Computed values

- Nb3C3Sb (P2_1/m, monoclinic): r²SCAN V/N 14.2 Å3/atom
- MoHfN2 (Pnma, orthorhombic): r²SCAN reflectance at 450 nm 46 %, reflectance at 550 nm 44 %, reflectance at 633 nm 40 %, reflectance at 650 nm 40 %
- IrMnGe2 (C2/m, monoclinic): r²SCAN DOS at the Fermi level (SOC included) 0.39 per eV per atom
- SnPd14Mn (P4/mmm, tetragonal): r²SCAN number of electrons in occupied 5p states per Sn atom 2.5, EF-referenced center of mass of the occupied Sn 5p partial DOS -4.34 eV
- V2NpTl3S6 (C2/m, monoclinic): HSE06 calculated VBM–CBM gap 1.05 eV
- TiHfTaGe6 (P2), at 3 GPa: r²SCAN a-axis length 4.942 Å, lattice constant b 6.813 Å, unit-cell parameter c 4.952 Å, D_calc 9.672 g/cm³, avg. NN distance rNN 2.659 Å, shortest Ta–neighbor distance in the first coordination shell 2.678 Å
- Al2GaPd2 (P-3m1, trigonal): HSE06 calculated VBM–CBM gap 0.00 eV
- NbGaCa4O8 (P2_1/c, monoclinic), (1 0 -2) surface plane, Ca-terminated, with O beneath: r²SCAN surface energy 1.07 J m-2